W$_{17}$O$_{47}$ [P2/m, #10]; HSE06; volume of the unit cell 853.8 Å³; number of atoms in the cell 64
C$_{8}$H$_{3}$ClO$_{3}$ [P$\bar{1}$, #2]; r2SCAN+rVV10; volume of the unit cell (60 atoms) 706.2 Å³
TaGe [F$\bar{4}$3m, #216]; PET-OMAD-S (machine-learned potential); volume of the unit cell (8 atoms) 192.5 Å³; volume per atom 24.07 Å³
KBiTi$_{2}$O$_{6}$ [I4mm, #107]; r2SCAN; volume of the unit cell 260.2 Å³; number of atoms in the cell 20; volume per atom 13.01 Å³
VMn$_{2}$Sn [P4/mmm, #123]; r2SCAN (remark: doubtful); volume of the unit cell 65.44 Å³; number of formula units Z 1
ZrLiPb$_{2}$ [P4/nmm, #129]; PET-MAD-S 1.6 (machine-learned potential); volume of the unit cell 181.2 Å³; number of formula units Z 2
GaVO4 [Cmcm]; r2SCAN; volume of the unit cell (24 atoms) 276.6 Å³; volume per atom 11.52 Å³
YbZr2Ru3 [P4/mmm]; r2SCAN; volume of the unit cell 106.6 Å³; number of formula units Z 1